Computed values

| Crystal | Symmetry | Theory | Remark | Result |
|---|---|---|---|---|
| Ge8Mn9Pd10 | R3, No. 146 | DFT (r2SCAN) | - | cell volume V (hexagonal axes, 81 atoms) 1223 Å³; volume per atom 15.10 Å³ |
| Al2Si2Sr | P-3m1, No. 164 | SCAN | - | cell volume 112.9 Å³; number of atoms in the cell 5; volume per atom 22.58 Å³ |
| NbSSe | R3m | PBE+D3(BJ) | - | cell volume V (hexagonal axes) 177.6 Å³; number of atoms in the cell 9; volume per atom 19.73 Å³ |
| corundum-type Mg4Ta2O9 | P-3c1 | PBE0 | - | cell volume (30 atoms) 322.8 Å³ |
| Cd2Hg2SeTe3 | Amm2 | DFT (r2SCAN) | - | unit-cell volume 541.6 Å³; number of formula units Z 2 |
| Al2GaInO6 | C2/c, No. 15 | DFT (r2SCAN) | - | unit cell volume 463.6 Å³; number of formula units Z 4; volume per atom 11.59 Å³ |
| CdZn3O4 | P3m1 | r²SCANh | - | unit cell volume 101.9 Å³; number of formula units Z 1 |
| GeNi2V | P2_1/m, No. 11 | SevenNet-l3i5 (machine-learned potential) | - | unit cell volume 98.29 Å³; number of atoms in the cell 8 |
| C4LaSi4 | P-6m2, No. 187 | DFT (r2SCAN) | - | unit-cell volume (Z = 1) 165.8 Å³; volume per atom 18.42 Å³ |
| Br6ClIMg2Rb4 | C2/m, No. 12 | PET-OMAD-S (machine-learned potential) | - | unit cell volume 958.6 Å³; number of formula units Z 2; volume per atom 34.24 Å³ |
| AlCu2InTe4 | I-4, No. 82 | hybrid DFT (HSE06) | - | cell volume V 465.6 Å³; number of atoms in the cell 16; volume per atom 29.10 Å³ |
| Be8CoNi4 | I-42m, No. 121 | DFT (r2SCAN) | - | cell volume (52 atoms) 464.9 Å³ |
| AsAuKNaO4 | I-4, No. 82 | DFT (PBEsol) | - | volume of the unit cell (Z = 2) 241.1 Å³ |
| SSeSn2 | R-3m, No. 166 | DFT (LDA) | - | unit cell volume (hexagonal axes) 292.4 Å³; number of formula units Z 3; volume per atom 24.36 Å³ |
| INb3Se12 | P4/mnc, No. 128 | DFT (r2SCAN) | - | unit cell volume (Z = 4) 1825 Å³; volume per atom 28.52 Å³ |
| cubic perovskite BaMoO3 | Pm-3m | WC | - | cell volume V (Z = 1) 64.68 Å³ |
| Cd2GaLiS4 | I-4, No. 82 | CHGNet 0.3.0 (machine-learned potential) | - | volume of the unit cell (16 atoms) 372.3 Å³; volume per atom 23.27 Å³ |
| orthorhombic Se2Si | Ibam, No. 72 | B3LYP | it relaxed far from the starting structure | unit cell volume 1064 Å³; number of formula units Z 4 |
| D019 SnTi3 | P6_3/mmc, No. 194 | SevenNet-0 (machine-learned potential) | - | cell volume 144.3 Å³; number of atoms in the cell 8 |
| Pu2SSe | P4/mmm, No. 123 | DFT (r2SCAN) | - | unit cell volume 98.30 Å³; number of formula units Z 1 |
| zinc-blende CTi | - | PET-OMat-S+D3(BJ) (machine-learned potential) | - | conventional cell volume 103.5 Å³; number of formula units Z 4 |
| GaInO3 | C2/m, No. 12 | DFT (PBE) | - | volume of the conventional unit cell 243.9 Å³; number of atoms in the cell 20 |
| Al4CuNiRu2 | P4mm, No. 99 | PET-OMat-S (machine-learned potential) | - | unit-cell volume (Z = 1) 105.2 Å³; volume per atom 13.15 Å³ |
| Rh7V3 | C2/m, No. 12 | DFT (PBEsol) | - | conventional cell volume 265.5 Å³; number of formula units Z 2 |
| AlMn5 | Cmmm, No. 65 | DFT (r2SCAN) | - | unit cell volume 165.6 Å³; number of atoms in the cell 12 |
| Th3P4-type La3Se4 | - | optB86b-vdW | - | unit cell volume (28 atoms) 736.4 Å³; volume per atom 26.30 Å³ |
| Ge5Si11 | P1, No. 1 | r²SCANh | - | cell volume 665.0 Å³; number of atoms in the cell 32; volume per atom 20.78 Å³ |
| Am2Ge2O7 | Fd-3m | DFT (r2SCAN) | - | unit cell volume (88 atoms) 1031 Å³; volume per atom 11.72 Å³ |
| HfSSe5Sn2 | P3m1, No. 156 | r²SCAN+rVV10 | - | unit-cell volume (Z = 1) 229.9 Å³ |
| MoPt2-type Ni2V | - | DFT (PBE) | - | unit cell volume (6 atoms) 68.70 Å³ |
| Nb5Te4W | Cmmm, No. 65 | r²SCAN+rVV10 | - | unit-cell volume 445.0 Å³; number of formula units Z 2; volume per atom 22.25 Å³ |
| As2Sb2TiZr3 | P3m1, No. 156 | DFT (r2SCAN) | - | cell volume 172.6 Å³; number of formula units Z 1; volume per atom 21.57 Å³ |